Calculated properties

With r2SCAN meta-GGA, we obtain for RhTa6Sb in Pm-3 an ε2^inter(0.5 eV) of 78, an ε2^inter(0.75 eV) of 46, an ε2^inter(1 eV) of 39, an ε2^inter(1.25 eV) of 42, an ε2^inter(1.5 eV) of 41 and an ε2^inter(2 eV) of 39.
Calculations on Al2Ga9Y3 in Immm with r2SCAN meta-GGA yield an ε2^inter(3 eV) of 20 and an ε2^inter(5 eV) of 6.7.
With r2SCAN meta-GGA, we obtain for Mo5WV6 in Immm an ε2^inter(0.5 eV) of 55, an ε2^inter(0.75 eV) of 34, an ε2^inter(1 eV) of 29, an ε2^inter(1.25 eV) of 27, an ε2^inter(1.5 eV) of 28 and an ε2^inter(2 eV) of 27.
With r²SCAN+rVV10, we obtain for InAu2GeTe4 in I-4 an ε2^inter(0.5 eV) of 0.77, an ε2^inter(0.75 eV) of 4.4, an ε2^inter(1 eV) of 13, an ε2^inter(1.25 eV) of 7.0, an ε2^inter(1.5 eV) of 5.5 and an ε2^inter(2 eV) of 12.
With r2SCAN meta-GGA, we obtain for Al2HgLi8 in R-3m an ε2^inter(3 eV) of 11 and an ε2^inter(5 eV) of 2.5.
With r2SCAN meta-GGA, we obtain for Zn2CuPd3 in P4/mmm an ε2^inter(3 eV) of 9.6 and an ε2^inter(5 eV) of 5.9.
Calculations on Sc3PdAu2 in P4/mmm with r2SCAN meta-GGA yield an ε2^inter(0.5 eV) of 63, an ε2^inter(0.75 eV) of 25, an ε2^inter(1 eV) of 11, an ε2^inter(1.25 eV) of 5.5, an ε2^inter(1.5 eV) of 5.0 and an ε2^inter(2 eV) of 4.5.
With r2SCAN meta-GGA, we obtain for PtKGe2 in Cmcm an ε2^inter(0.5 eV) of 28, an ε2^inter(0.75 eV) of 27, an ε2^inter(1 eV) of 17, an ε2^inter(1.25 eV) of 17, an ε2^inter(1.5 eV) of 15 and an ε2^inter(2 eV) of 11.
With r2SCAN meta-GGA, we obtain for SrMgAg2Au4 in R-3m an ε2^inter(0.5 eV) of 52, an ε2^inter(0.75 eV) of 57, an ε2^inter(1 eV) of 43, an ε2^inter(1.25 eV) of 25, an ε2^inter(1.5 eV) of 17 and an ε2^inter(2 eV) of 13.
Calculations on CaYNi8C2 in P6/mmm with r2SCAN meta-GGA yield an ε2^inter(0.5 eV) of 46, an ε2^inter(0.75 eV) of 51, an ε2^inter(1 eV) of 37, an ε2^inter(1.25 eV) of 28, an ε2^inter(1.5 eV) of 22 and an ε2^inter(2 eV) of 21.
With r2SCAN meta-GGA, we obtain for ScAgZn in P63/mmc an ε2^inter(3 eV) of 7.6 and an ε2^inter(5 eV) of 7.4.
Calculations on Ti2AuGa3 in Imm2 with r2SCAN meta-GGA yield an ε2^inter(0.5 eV) of 62, an ε2^inter(0.75 eV) of 51, an ε2^inter(1 eV) of 39, an ε2^inter(1.25 eV) of 30, an ε2^inter(1.5 eV) of 23 and an ε2^inter(2 eV) of 18.
Calculations on InPdLa in Pnma with r2SCAN meta-GGA yield an ε2^inter(3 eV) of 11 and an ε2^inter(5 eV) of 7.1.
Calculations on Heusler AlZrCo2 with r2SCAN meta-GGA yield an ε2^inter(0.5 eV) of 12, an ε2^inter(0.75 eV) of 11, an ε2^inter(1 eV) of 9.2, an ε2^inter(1.25 eV) of 13, an ε2^inter(1.5 eV) of 16 and an ε2^inter(2 eV) of 17.
Calculations on HfZrPd4Zn2 in P4/mmm with r2SCAN meta-GGA yield an ε2^inter(0.5 eV) of 87, an ε2^inter(0.75 eV) of 63, an ε2^inter(1 eV) of 27, an ε2^inter(1.25 eV) of 9.9, an ε2^inter(1.5 eV) of 5.7 and an ε2^inter(2 eV) of 6.4.
Calculations on ZnCu4Sc5 in P4/mmm with r2SCAN meta-GGA yield an ε2^inter(0.5 eV) of 76, an ε2^inter(0.75 eV) of 27, an ε2^inter(1 eV) of 11, an ε2^inter(1.25 eV) of 8.9, an ε2^inter(1.5 eV) of 8.2 and an ε2^inter(2 eV) of 8.1.
Calculations on Sn4Pt3Sr2Ge in P-4m2 with r2SCAN meta-GGA yield an ε2^inter(3 eV) of 9.5 and an ε2^inter(5 eV) of 6.8.
With r2SCAN meta-GGA, we obtain for Fe4SrP12 in Im-3 an ε2^inter(3 eV) of 17 and an ε2^inter(5 eV) of 18.
With r2SCAN meta-GGA, we obtain for Zn4Ag in Immm an ε2^inter(0.5 eV) of 104, an ε2^inter(0.75 eV) of 75, an ε2^inter(1 eV) of 40, an ε2^inter(1.25 eV) of 34, an ε2^inter(1.5 eV) of 29 and an ε2^inter(2 eV) of 15.
Calculations on GaAu8Mg2 in Immm with r2SCAN meta-GGA yield an ε2^inter(0.5 eV) of 84, an ε2^inter(0.75 eV) of 48, an ε2^inter(1 eV) of 39, an ε2^inter(1.25 eV) of 37, an ε2^inter(1.5 eV) of 24 and an ε2^inter(2 eV) of 13.
Calculations on Pd4Sr2GeAs3 in P-4m2 with r2SCAN meta-GGA yield an ε2^inter(0.5 eV) of 65, an ε2^inter(0.75 eV) of 40, an ε2^inter(1 eV) of 29, an ε2^inter(1.25 eV) of 22, an ε2^inter(1.5 eV) of 16 and an ε2^inter(2 eV) of 8.0.
Calculations on Ni4LaP12 in Im-3 with r2SCAN meta-GGA yield an ε2^inter(0.5 eV) of 86, an ε2^inter(0.75 eV) of 54, an ε2^inter(1 eV) of 29, an ε2^inter(1.25 eV) of 26, an ε2^inter(1.5 eV) of 25 and an ε2^inter(2 eV) of 21.
Calculations on MoHf2Mg in P4/mmm with r2SCAN meta-GGA yield an ε2^inter(3 eV) of 17 and an ε2^inter(5 eV) of 9.5.
With r²SCAN+rVV10, we obtain for V3RbSb5 in P6/mmm an ε2^inter(0.5 eV) of 20, an ε2^inter(0.75 eV) of 22, an ε2^inter(1 eV) of 21, an ε2^inter(1.25 eV) of 13, an ε2^inter(1.5 eV) of 11 and an ε2^inter(2 eV) of 12.
Calculations on NiTiY in P4/nmm with r2SCAN meta-GGA yield an ε2^inter(3 eV) of 17 and an ε2^inter(5 eV) of 8.4.
With r2SCAN meta-GGA, we obtain for Sn3AgBa2 in Fmmm an ε2^inter(3 eV) of 13 and an ε2^inter(5 eV) of 5.6.
With r2SCAN meta-GGA, we obtain for Pd7ScGe2 in I4/mmm an ε2^inter(3 eV) of 13 and an ε2^inter(5 eV) of 7.1.
Calculations on ordered Ba0.5Sr0.5Ir in Amm2 with r2SCAN meta-GGA yield an ε2^inter(0.5 eV) of 34, an ε2^inter(0.75 eV) of 16, an ε2^inter(1 eV) of 11, an ε2^inter(1.25 eV) of 11, an ε2^inter(1.5 eV) of 12 and an ε2^inter(2 eV) of 13.
With r2SCAN meta-GGA, we obtain for Mg3AuGa in C2/m an ε2^inter(0.5 eV) of 131, an ε2^inter(0.75 eV) of 68, an ε2^inter(1 eV) of 42, an ε2^inter(1.25 eV) of 29, an ε2^inter(1.5 eV) of 23 and an ε2^inter(2 eV) of 21.
Calculations on AuTi3N in Cmcm with r2SCAN meta-GGA yield an ε2^inter(3 eV) of 13 and an ε2^inter(5 eV) of 7.8.
Calculations on Sn2YTe4 in Cmcm with r²SCAN+rVV10 yield an ε2^inter(0.5 eV) of 15, an ε2^inter(0.75 eV) of 8.6, an ε2^inter(1 eV) of 5.0, an ε2^inter(1.25 eV) of 5.1, an ε2^inter(1.5 eV) of 7.2 and an ε2^inter(2 eV) of 22.
With r2SCAN meta-GGA, we obtain for Zn2AuAg2Cu2 in C2/m an ε2^inter(0.5 eV) of 66, an ε2^inter(0.75 eV) of 47, an ε2^inter(1 eV) of 29, an ε2^inter(1.25 eV) of 13, an ε2^inter(1.5 eV) of 6.4 and an ε2^inter(2 eV) of 2.6.